Hf-Ti-Os-Pd compound Hf9Ti3Os8Pd8 (space group C2/m, monoclinic)
functional: DFT-r2SCAN
E_form: -0.75 eV per atom

Cr5B3 (space group I4/mcm)
functional: DFT-PBEsol
E_form: -0.47 eV per atom
measured: formation enthalpy = -248.9 kJ/mol, or -0.3225 eV/atom (tetragonal, 298 K)

CaAlSi (space group I41md)
functional: vdW-DF-cx
E_form: -0.42 eV per atom

Mg-Y-Sc-Al compound MgYScAl (space group F-43m, cubic)
functional: DFT-PBEsol
E_form: -0.29 eV per atom

wurtzite-stannite Li2CdGeS4
functional: revPBE+D3
E_form: -0.91 eV per atom

La-Os compound La3Os (space group Pnma, orthorhombic)
functional: DFT-r2SCAN
E_form: -0.17 eV per atom

cesium potassium magnesium bromide CsK2MgBr5 (space group Immm, orthorhombic)
functional: r2SCAN+rVV10
E_form: -1.91 eV per atom

Al2AsSb (space group P3m1, trigonal)
functional: PET-MAD-S 1.6 (machine-learned potential)
E_form: -0.39 eV per atom

Nb-Pt compound NbPt2 (space group Immm, orthorhombic)
functional: DFT-r2SCAN
E_form: -0.77 eV per atom

Ag2N2C2SO (space group Pm, monoclinic)
functional: DFT (LDA)
remark: doubtful: it includes the strain energy of another functional's geometry
E_form: 0.02 eV per atom

Fe2TiTe3 (space group P21/m)
functional: r2SCAN+rVV10
E_form: -0.40 eV per atom

gold scandium sulfide AuScS2 (space group R-3m, rhombohedral)
functional: r2SCAN+rVV10
E_form: -1.37 eV per atom

magnesium zirconium carbide MgZr3C (space group Pm-3m, cubic)
functional: MACE-MPA-0 (machine-learned potential)
E_form: -0.31 eV per atom

NiSnSe (space group P213)
functional: DFT-r2SCAN
E_form: -0.35 eV per atom

hafnium titanium manganese boride HfTi7MnB18 (space group R3m, rhombohedral)
functional: DFT-r2SCAN
E_form: -0.99 eV per atom

Sc2MgSb2Te (space group Immm, orthorhombic)
functional: DFT-r2SCAN
E_form: -1.00 eV per atom